{"formula": "TbRu2Si2", "sg": "I4/mmm", "xc": "r2SCAN", "phonon-limited resistivity at 300 K [μΩ cm]": 15.0}
{"formula": "Ag8GeS6", "sg": "Pna21", "case": "P on S's site, site 4a at 0.12 0.27 -0.01, in the growth that favours it most", "xc": "r²SCAN with HSE06 band edges", "formation energy with Fermi level at valence band top (charge -1) [eV]": 1.72}
{"formula": "pyrite-type CdSe2", "sg": "Pa-3", "xc": "r²SCAN+rVV10", "electron density of states mass [m_e]": 2.0, "effective density of conduction states at 300 K [per cm³]": 7e+19, "distance to the next conduction band [eV]": 0.51, "hole mass [m_e]": 0.48, "hole density of states mass [m_e]": 1.4, "effective density of valence states at 300 K [per cm³]": 4.1e+19}
{"formula": "ordered Zr0.75Ti0.25Sb0.5As0.5", "sg": "P3m1", "xc": "r2SCAN", "shear modulus [GPa]": 63.5, "Young's modulus [GPa]": 160, "Poisson ratio": 0.26, "density [g/cm³]": 6.88, "hydrostatic bulk modulus [GPa]": 112, "universal anisotropy index": 0.99}
{"formula": "C2H2O4Pb", "sg": "P212121", "xc": "r²SCAN+rVV10 and r²SCAN", "elastic constant (C11) [GPa]": 64.8, "elastic constant (C12) [GPa]": 33.3, "elastic constant (C13) [GPa]": 28.5, "elastic constant (C22) [GPa]": 55.2, "elastic constant (C23) [GPa]": 35.9, "elastic constant (C33) [GPa]": 54.0}
{"formula": "Tl2CaCdCl6", "sg": "P4mm", "xc": "r²SCAN+rVV10", "electron density of states mass [m_e]": 0.53, "effective density of conduction states at 300 K [per cm³]": 9.6e+18, "distance to the next conduction band [eV]": 1.45, "hole mass [m_e]": 3.1, "hole density of states mass [m_e]": 9.4, "effective density of valence states at 300 K [per cm³]": 7.2e+20}
{"formula": "EuZn11", "sg": "I41/amd", "xc": "r2SCAN", "log moment slope with log volume": 0.03, "hydrostatic bulk modulus [GPa]": 85.7}
{"formula": "YNiSb", "sg": "F-43m", "case": "(100) surface, ending in Ni over YSb, from the bulk band edges", "xc": "r2SCAN", "surface ionization energy [eV]": 3.82}
{"formula": "LaY2", "sg": "C2/m", "xc": "r2SCAN", "plasma frequency [eV]": 1.90, "rms Fermi velocity [×10⁵ m/s]": 2.31, "resistivity times mean free path [×10⁻¹⁶ Ω m²]": 34.0, "lowest plasma frequency [eV]": 1.54, "highest plasma frequency [eV]": 2.31, "resistivity times mean free path along best axis [×10⁻¹⁶ Ω m²]": 24.9}
{"formula": "ScMo2B4P (10-13)", "sg": "P-6m2", "xc": "r2SCAN", "surface energy [J/m2]": 1.93}
{"formula": "HfIrPdAl", "sg": "F-43m", "xc": "r2SCAN", "states at the Fermi level per eV per atom of its element (Hf 5d)": 0.51, "states at the Fermi level per eV per atom of its element (Ir 5d)": 0.50, "states at the Fermi level per eV per atom of its element (Pd 4d)": 0.34, "states at the Fermi level per eV per atom of its element (Al 3p)": 0.40}
{"formula": "ordered Hg0.5Zn0.5S", "sg": "R3m", "xc": "PET-OMAD-S (machine-learned potential)", "remark": "without LO-TO splitting", "highest zone-center phonon frequency [cm-1]": 323}
{"formula": "Zr2AuGe2", "sg": "P4/mbm", "xc": "r2SCAN", "remark": "metallic, and in good metals electrons carry most of the heat", "bulk over shear modulus": 2.27, "longitudinal sound speed [km/s]": 4.80, "transverse sound speed [km/s]": 2.53, "mean sound speed [km/s]": 2.83, "Debye temperature [K]": 319, "minimum lattice thermal conductivity [W/(m K)]": 0.79}
{"formula": "C15H10Br2ClHgN3O", "sg": "P-1", "xc": "r²SCAN+rVV10", "electrons per atom (filled shells, Hg 5d)": 9.9, "band centre from the valence band top (filled shells, Hg 5d) [eV]": -6.33, "electrons per atom (filled shells, C 2p)": 2.6, "band centre from the valence band top (filled shells, C 2p) [eV]": -5.32, "electrons per atom (filled shells, O 2p)": 4.6, "band centre from the valence band top (filled shells, O 2p) [eV]": -3.74}
{"formula": "SrBi2O4", "sg": "I41", "xc": "r2SCAN", "isochoric specific heat at 298 K [J/(g K)]": 0.265}
{"formula": "MnScO3", "sg": "P-1", "xc": "r²SCAN+U", "net magnetic moment [μB/atom]": 0.00}